Simulation summary

formula & space group & system & method & result \\
\hline
Sc$_4$Mg$_3$Cu & P4/mmm, tetragonal & - & r²SCAN & color coordinate L* 79; a* 1; CIELAB b* 4; CIELAB chroma 4 \\
MnFeCo2 & P4/mmm & - & r²SCAN & spectral reflectance R(λ) at 450 nm 55 %; spectral reflectance R(λ) at 550 nm 53 %; spectral reflectance R(λ) at 633 nm 54 %; spectral reflectance R(λ) at 650 nm 54 % \\
CuNiGe$_2$O$_6$ & C2/c, monoclinic & - & r²SCAN+U & total magnetic moment per atom 0.00 μ_B/atom \\
CaMgCu10 & Pmmm & - & r²SCAN & G 47.6 GPa; Young's modulus 125 GPa; Poisson's ratio (μ) 0.31; volumetric mass density 6.85 g cm⁻³; bulk modulus 110 GPa; Ranganathan–Ostoja-Starzewski anisotropy index 0.08 \\
LiBeP & P4/nmm, tetragonal & - & r²SCAN & static dielectric constant κ 14.6 \\
CuInGa$_4$Se$_8$ & P$\bar{4}$2m, tetragonal & (1 0 3) face, Se-terminated, with Se and Ga beneath, from the bulk band edges & HSE & surface EA 4.67 eV \\
Ni$_2$PtZn & I$\bar{4}$m2, tetragonal & - & r²SCAN+SOC & orbital moment μ$_L$ of Pt for spins parallel to the a axis 0.059 μB \\
Sr$_3$Pt$_4$Ga$_4$ & I$\bar{4}$3m, cubic & - & r²SCAN & real part of the relative permittivity at 633 nm -3.0; ε$_2$ at 633 nm 10 \\
beta-divanadium nitride & - & - & GGA-PBEsol & bulk modulus 290 GPa \\
CsTlPb(CO$_3$)AtF & R3m, rhombohedral & - & r²SCAN & volumetric mass density 5.90 g cm⁻³ \\
Ti$_3$Rh$_4$Ga & Pmma, orthorhombic & - & r²SCAN & volume per atom 14.4 Å³ per atom \\
CuAuF$_6$ & P2$_1$/c, monoclinic & - & r²SCAN & B/G 1.18; longitudinal sound velocity 3.21 km s⁻¹; shear wave velocity 2.03 km s⁻¹; mean sound velocity v$_m$ 2.23 km s⁻¹; θ$_D$ 279 K; theoretical minimum κ$_L$ 0.71 W m⁻¹ K⁻¹ \\
NaLa(SeO4)2 & P-1 & - & r²SCAN & electron DOS mass m$_{de}$ 0.63 m_e; effective density of states in the conduction band at 300 K 1.3e+19 cm⁻³; ΔE to next CB 0.57 eV; m$_h$* 5.4 m_e; m*$_{DOS}$,h 5.9 m_e; effective DOS N$_v$ (T = 300 K) 3.6e+20 cm⁻³ \\
Bi$_2$NiAlO$_6$ & R3, rhombohedral & at 300 kelvin & r²SCAN+U & κ$_L$,a 4.5 W m⁻¹ K⁻¹; κ$_L$ along b 4.5 W m⁻¹ K⁻¹; c-axis phonon thermal conductivity k$_{ph}$ 3.7 W m⁻¹ K⁻¹ \\
Sr$_2$BiFeO$_6$ & P2$_1$/c, monoclinic & at 300 kelvin & r²SCAN+U & lattice thermal conductivity along the a axis within a single 100 nm grain 2.3 W m⁻¹ K⁻¹; grain-interior phonon thermal conductivity parallel to b at 100 nm grain size 2.2 W m⁻¹ K⁻¹; c-axis lattice thermal conductivity of a single 100 nm grain 2.3 W m⁻¹ K⁻¹ \\
Zr$_3$Rh$_4$Ge$_2$Si$_2$ & Immm, orthorhombic & - & r²SCAN & electronic density of states at the Fermi level N(E$_F$) 0.48 per eV per atom \\